First-principles data

[r²SCAN] La3NiIr (#12): permittivity at 633 nm (ε1) = 0.52, permittivity at 633 nm (ε2) = 17
[r²SCAN] VRh2Pt (#38): colour CIELAB (L*) = 88, colour CIELAB (a*) = -1, colour CIELAB (b*) = -1, colour CIELAB (C*) = 1
[r²SCAN] low quartz (SiO2), S–C defect pair (SO–CO): transition level above valence band (+1/0) = 2.81 eV
[r²SCAN] La2In3Sn3 (Pmmm): reflectance (450 nm) = 64 %, reflectance (550 nm) = 70 %, reflectance (633 nm) = 72 %, reflectance (650 nm) = 72 %
[HSE] C20H24CuN2O4 (#2): computed band gap = 3.78 eV
[r²SCAN] Ni8IrS8 (Fm-3m): sizes of spin moments (with spin-orbit coupling, Ni) = 0.36 μB, net spin moment (with spin-orbit coupling) = 3.63 μB per formula unit
[r²SCAN] LaNiAgSn2 (#129): wavelength (dip in reflectance) = 460 nm, reflectance (dip in reflectance) = 42 %
[r²SCAN] BiScSe3 (#11), neutral Bi monovacancy (VBi), Bi-rich growth conditions: formation energy = 2.73 eV
[r²SCAN] Ba3ScGa2O8 (#12): electron effective mass = 3.30 m_e
[r²SCAN] Zr4Zn3In (#123): interband ε2 (0.5 eV) = 44, interband ε2 (0.75 eV) = 40, interband ε2 (1 eV) = 34, interband ε2 (1.25 eV) = 26, interband ε2 (1.5 eV) = 26, interband ε2 (2 eV) = 24
[HSE] URuS3 (#62): computed band gap = 1.56 eV
[r²SCAN + SOC] Ho2O2(CN2) (#164), p-type conduction: Seebeck coefficient at 600 K (doping 1e+18 per cm³) = 796 μV/K, Seebeck coefficient at 600 K (doping 1e+19 per cm³) = 598 μV/K, Seebeck coefficient at 600 K (doping 1e+20 per cm³) = 399 μV/K, Seebeck coefficient at 600 K (doping 1e+21 per cm³) = 204 μV/K
[r²SCAN] TlMg(SO4)2 (#148): sizes of spin moments (with spin-orbit coupling, Tl) = 0.21 μB
[r²SCANh+SOC] Lu2IClBr4 (#1): computed smallest direct gap = 4.561 eV
[r²SCAN+rVV10] Sr2BiGaS5 (Cmc21), at 300 K: frequency below which heat is carried in 100 nm grains (50%) = 47 cm-1, frequency below which heat is carried in 100 nm grains (90%) = 147 cm-1
[PET-OMAD-S (machine-learned potential)] TiNbWAl9 (Fmm2): volume = 15.2 Å³/atom